First-principles data

| compound | symmetry | method | bulk modulus K [GPa] |
|---|---|---|---|
| δ′-LiAl3 | Pm-3m | HSE06 | 68 |
| α-quartz-type gallium(III) arsenate | - | rVV10, Reuss's bound, as under hydrostatic pressure | 36 |